DFT results

Bi8S3 [R-3m, no. 166]; r2SCAN+rVV10; unit-cell volume (hexagonal axes) 1016 Å³; number of atoms in the cell 33
Bi3S3Se2 [I4/mmm, no. 139]; HSE06+D3(BJ) (remark: doubtful: this method may have relaxed the cell to another structure than the given one); volume of the unit cell 781.8 Å³; number of formula units Z 4
LiBeTaO4 [Pnma, no. 62]; HSE06; volume of the conventional unit cell (28 atoms) 269.4 Å³; volume per atom 9.620 Å³
MnSe [I-4m2, no. 119]; PBE; volume of the conventional unit cell (Z = 2) 97.99 Å³
ordered Hf0.5Ti0.5O2 [Pmmm, no. 47]; PBE; cell volume (12 atoms) 139.8 Å³
C4H9PO4Se [Pc, no. 7]; r2SCAN+D3(BJ)-ATM; volume of the unit cell 423.4 Å³; number of atoms in the cell 38
GeZrTa2O8 [P-4m2, no. 115]; MACE-MPA-0 (machine-learned potential); unit-cell volume (Z = 1) 137.4 Å³
D019 V3Sn [P63/mmc, no. 194]; PBEsol; volume of the unit cell 120.2 Å³; number of formula units Z 2
Mo2VSi2 [P4/mbm, no. 127]; r2SCAN; cell volume V 138.8 Å³; number of atoms in the cell 10; volume per atom 13.88 Å³
V5WCr4 [P4/mmm, no. 123]; r2SCAN; volume of the unit cell (Z = 1) 131.2 Å³
LiCaZn2 [F-43m, no. 216]; PW91; cell volume V 308.8 Å³; number of formula units Z 4
CaCdTeO5 [C2, no. 5]; r2SCAN; unit-cell volume 417.3 Å³; number of atoms in the cell 32; volume per atom 13.04 Å³
LiLaBe2H8 [P-3, no. 147]; r2SCAN; unit cell volume (Z = 1) 117.0 Å³
LiVOsSn [F-43m]; r2SCANh; cell volume V 234.3 Å³; number of atoms in the cell 16
AsSCl [P21/m, no. 11]; r2SCAN+D3(BJ); volume of the unit cell (6 atoms) 140.4 Å³
Zn8AlGa [C2/m, no. 12]; PET-OMAD-S (machine-learned potential); unit cell volume 294.3 Å³; number of formula units Z 2
WMo2Se2S4 [R3m, no. 160]; HSE06+D3; unit-cell volume (hexagonal axes, Z = 3) 469.8 Å³
Hf2N2ClBr [R3m, no. 160]; PBE+D3(BJ); unit cell volume (hexagonal axes) 315.4 Å³; number of formula units Z 3; volume per atom 17.52 Å³
hexagonal diamond Si [P63/mmc, no. 194]; PBE; unit cell volume 81.57 Å³; number of atoms in the cell 4
BaAt2 [P-3m1, no. 164]; HSE06+D3; conventional cell volume (3 atoms) 168.4 Å³
LiBaB9O15 [R3c, no. 161]; r2SCAN; volume of the unit cell (hexagonal axes) 1789 Å³; number of formula units Z 6
Pb5Se4Te [I4/mmm, no. 139]; PBEsol; unit cell volume 589.3 Å³; number of formula units Z 2
Ge2SeS [P-1, no. 2]; r2SCAN+rVV10; volume of the conventional unit cell 359.0 Å³; number of formula units Z 4
Y3Zn [P4/mmm, no. 123]; PET-OMat-S (machine-learned potential); unit cell volume 111.6 Å³; number of formula units Z 1; volume per atom 27.91 Å³
NbW3Si8 [C2/m, no. 12]; MACE-MPA-0 (machine-learned potential); cell volume V (24 atoms) 329.7 Å³
Sn4SeS5Te2 [P1, no. 1]; rVV10; unit cell volume (12 atoms) 319.4 Å³
Pt4CoNi [P4/nmm]; HSE06; unit cell volume 171.2 Å³; number of formula units Z 2
Ti2Fe3Sb [P-3m1, no. 164]; PBEsol; cell volume 78.00 Å³; number of formula units Z 1
body-centered cubic Na; PET-OMAD-S (machine-learned potential); unit cell volume 72.48 Å³; number of atoms in the cell 2
Mn3Fe6SiGe2 [Immm, no. 71]; PET-OMat-S (machine-learned potential); unit cell volume (Z = 2) 270.5 Å³
B2O3 [P63, no. 173]; r2SCAN+rVV10; conventional cell volume 415.6 Å³; number of atoms in the cell 20
Cs2BaPu2O7 [I4/mmm, no. 139]; r2SCAN; conventional cell volume (24 atoms) 451.0 Å³; volume per atom 18.79 Å³